DFT results

When Rh<sub>2</sub>MgYSi<sub>2</sub> [P-3m1, no. 164] is calculated with r2SCAN meta-GGA, the energy above hull is 80 meV/atom, the cohesive energy is 5.26 eV/atom, the states at Fermi level is 0.38 per eV per atom, the unenhanced Sommerfeld coefficient is 5.34 mJ/(mol K²) and the density is 6.18 g/cm³.